When hexagonal CdS is calculated with PET-MAD-S 1.6 (machine-learned potential), the volume of the unit cell is 101.4 Å³ and the number of formula units Z is 2.
We ran PET-OMat-S (machine-learned potential) on IrKSe2 (R3m) and found that its volume of the unit cell (hexagonal axes, Z = 3) is 283.9 Å³.
When SrGeV2O8 (P-3) is calculated with r2SCAN meta-GGA, the volume of the unit cell (Z = 1) is 162.6 Å³.
We ran HISS on GaAlMn2 (P4/mmm) (remark: doubtful) and found that its volume of the unit cell is 64.83 Å³ and its number of formula units Z is 1.